First-principles data

WSSe on MoS2; r²SCAN+rVV10 with HSE06 band edges; CBM of WSSe relative to MoS2 0.810 eV
bilayer with GaSe on top of HfS2; r²SCAN+rVV10 with HSE06 band edges; CBM of GaSe relative to HfS2 1.51 eV
HfNCl on In2Se3-oct; r²SCAN+rVV10 with HSE06 band edges; CBM of HfNCl relative to In2Se3-oct 1.29 eV
bilayer with In2Se3-oct on top of WSTe; r²SCAN+rVV10 with HSE06 band edges (remark: unreliable, as it has next to no gap); CBM of In2Se3-oct relative to WSTe -1.302 eV
bilayer with ZrSeS on top of MoSTe; r²SCAN+rVV10 with HSE06 band edges (remark: unreliable, as it has next to no gap); CBM of ZrSeS relative to MoSTe -1.201 eV